DFT results

[HSE06] Rh3LiRb2F12 (R-3m): calculated bandgap energy = 3.58 eV